monoclinic Rb2TiNbSe6 in No. 8 by r2SCAN+rVV10 → density 4.72 g/cm³, cohesive energy 4.12 eV/atom, states at Fermi level 0.41 per eV per atom
Y3Ru2Si3 in Cmcm by r2SCAN → density 5.95 g/cm³, energy above competing phases -7 meV/atom, cohesive energy 5.78 eV/atom, states at Fermi level 0.38 per eV per atom
monoclinic K3Fe2Cl9 in No. 8 by r2SCAN+U → density 2.22 g/cm³, energy above competing phases 55 meV/atom
orthorhombic CsSnSb in No. 44 by r2SCAN+rVV10 → density 5.11 g/cm³, energy above competing phases 30 meV/atom, cohesive energy 2.77 eV/atom
orthorhombic Ba2ZnO3 in No. 63 by r2SCAN → density 6.38 g/cm³, energy above competing phases 188 meV/atom, cohesive energy 4.61 eV/atom
tetragonal Re11Pd2Al7 in No. 123 by PBE → density 14.08 g/cm³, states at Fermi level 0.49 per eV per atom
K2CoO3 in C2/m by r2SCAN+rVV10 → density 3.10 g/cm³, energy above competing phases 50 meV/atom, cohesive energy 4.04 eV/atom
orthorhombic MgCuP in No. 62 by r2SCAN → density 4.48 g/cm³, energy above competing phases -13 meV/atom, cohesive energy 3.51 eV/atom
trigonal BaPd3Te2 in No. 150 by rev-vdW-DF2 → density 7.30 g/cm³, energy above competing phases 243 meV/atom, states at Fermi level 0.96 per eV per atom
cubic HfIr2Zn in No. 225 by r2SCAN → density 16.94 g/cm³, cohesive energy 6.32 eV/atom, states at Fermi level 0.08 per eV per atom
NbSe in P-6m2 by r2SCAN+rVV10 → density 8.07 g/cm³, energy above competing phases 199 meV/atom, cohesive energy 5.45 eV/atom, states at Fermi level 0.67 per eV per atom
MnP-type ruthenium monophosphide by r2SCAN → density 8.14 g/cm³, energy above competing phases -24 meV/atom, cohesive energy 5.47 eV/atom, states at Fermi level 0.20 per eV per atom [lab value: density = 8.194 g/cm³ (x-ray)]
Ag2CrF6 in C2/m by r2SCAN+U → density 5.13 g/cm³, energy above competing phases 25 meV/atom
orthorhombic zinc fluoride in No. 62, nonmagnetic calculation by r2SCAN → density 4.74 g/cm³, cohesive energy 3.62 eV/atom [lab value: ZnF2 (P42/mnm): cohesive energy = 3.63 eV per atom (heats of formation); ZnF2 (tetragonal, P42/mnm): density = 4.9 g/cm³]
hexagonal Hf6TcBi2 in No. 189 by r2SCAN → density 13.33 g/cm³, cohesive energy 5.68 eV/atom, states at Fermi level 0.83 per eV per atom
orthorhombic HfNiB2 in No. 62 by r2SCAN → density 10.59 g/cm³, energy above competing phases 66 meV/atom, cohesive energy 6.63 eV/atom, states at Fermi level 0.44 per eV per atom
orthorhombic Li2PbSn2 in No. 65 by r2SCAN → density 6.68 g/cm³, cohesive energy 2.71 eV/atom, states at Fermi level 0.343 per eV per atom
trigonal CdZn5O6 in No. 156 by PBEsol → density 5.968 g/cm³, mean distance to the nearest neighbour 1.979 Å, lattice constant a 3.269 Å, lattice constant c 16.10 Å, mean distance from the Cd site to its 4 nearest neighbours 2.152 Å
MgAgSb in F-43m by PBE → density 5.59 g/cm³, energy above competing phases 37 meV/atom, cohesive energy 2.44 eV/atom
rhombohedral Cs2Ru2O9 in No. 166 by r2SCAN → density 3.85 g/cm³, energy above competing phases 194 meV/atom, cohesive energy 3.99 eV/atom
cubic Ca3PbSe4 in No. 221 by r2SCAN → density 4.92 g/cm³, energy above competing phases 12 meV/atom, cohesive energy 4.30 eV/atom
hexagonal close-packed technetium by PBEsol → density 11.64 g/cm³, mean distance to the nearest neighbour 2.685 Å, lattice constant a 2.722 Å, lattice constant c 4.355 Å, mean distance from the Tc site to its 12 nearest neighbours 2.704 Å [lab value: density = 11.5 g/cm³ (at STP), a = 2.735, c = 4.388 Å (hcp)]
orthorhombic RbCuThSe3 in No. 63 by r2SCAN → density 5.83 g/cm³, energy above competing phases -63 meV/atom, cohesive energy 4.58 eV/atom
hexagonal Zr3Ti2Si3 in No. 193 by r2SCAN → density 5.38 g/cm³, cohesive energy 5.95 eV/atom, states at Fermi level 0.43 per eV per atom